r2SCAN+rVV10 with HSE06 band edges gives Al (100) (Fm-3m)/InPS4 (100) (I-4) (remark: this method failed a lab check: a barrier's change between two metals on one substrate) an electron barrier of 1.43 eV and a hole barrier of 2.04 eV.